Calculated properties

- tetragonal intermetallic Y5Cu4Al in P4/mmm: r2SCAN meta-GGA density ρ 5.649 g/cm3, average nearest-neighbor distance ⟨dNN⟩ 3.009 Å, lattice parameter a 3.479 Å, length of lattice vector c 17.62 Å, average distance from the Y site to the atoms in its nearest-neighbour shell 3.116 Å